[r2SCAN] Sc12Cu6Ga [Im-3]: ε_2 at 0.5 eV excluding the intraband (Drude) term = 55, ε_2 at 0.75 eV excluding the intraband (Drude) term = 63, ε_2 at 1 eV excluding the intraband (Drude) term = 44, ε_2 at 1.25 eV excluding the intraband (Drude) term = 33, ε_2 at 1.5 eV excluding the intraband (Drude) term = 26, ε_2 at 2 eV excluding the intraband (Drude) term = 17
[r²SCAN+rVV10] Pt2RhSe6 [C2/m, #12]: ε_2 at 0.5 eV excluding the intraband (Drude) term = 9.1, ε_2 at 0.75 eV excluding the intraband (Drude) term = 17, ε_2 at 1 eV excluding the intraband (Drude) term = 31, ε_2 at 1.25 eV excluding the intraband (Drude) term = 24, ε_2 at 1.5 eV excluding the intraband (Drude) term = 19, ε_2 at 2 eV excluding the intraband (Drude) term = 20
[r2SCAN] Sc2AuGa [P4/mmm, #123]: ε_2 at 3 eV excluding the intraband (Drude) term = 13, ε_2 at 5 eV excluding the intraband (Drude) term = 9.2
[r2SCAN] ZrTa2Ru2 [Cmcm, #63]: ε_2 at 0.5 eV excluding the intraband (Drude) term = 86, ε_2 at 0.75 eV excluding the intraband (Drude) term = 52, ε_2 at 1 eV excluding the intraband (Drude) term = 38, ε_2 at 1.25 eV excluding the intraband (Drude) term = 32, ε_2 at 1.5 eV excluding the intraband (Drude) term = 26, ε_2 at 2 eV excluding the intraband (Drude) term = 27
[r2SCAN] ScRu2 [P63/mmc]: ε_2 at 3 eV excluding the intraband (Drude) term = 22, ε_2 at 5 eV excluding the intraband (Drude) term = 9.0
[r2SCAN] Sc8RhIn3 [P6_3mc, #186]: ε_2 at 0.5 eV excluding the intraband (Drude) term = 54, ε_2 at 0.75 eV excluding the intraband (Drude) term = 37, ε_2 at 1 eV excluding the intraband (Drude) term = 32, ε_2 at 1.25 eV excluding the intraband (Drude) term = 39, ε_2 at 1.5 eV excluding the intraband (Drude) term = 27, ε_2 at 2 eV excluding the intraband (Drude) term = 19
[r2SCAN] Sc2Zn3Sn3 [Pmmm, #47]: ε_2 at 0.5 eV excluding the intraband (Drude) term = 88, ε_2 at 0.75 eV excluding the intraband (Drude) term = 47, ε_2 at 1 eV excluding the intraband (Drude) term = 33, ε_2 at 1.25 eV excluding the intraband (Drude) term = 31, ε_2 at 1.5 eV excluding the intraband (Drude) term = 34, ε_2 at 2 eV excluding the intraband (Drude) term = 31
[r2SCAN] SrAuIn5 [P4/mmm, #123]: ε_2 at 3 eV excluding the intraband (Drude) term = 9.8, ε_2 at 5 eV excluding the intraband (Drude) term = 3.1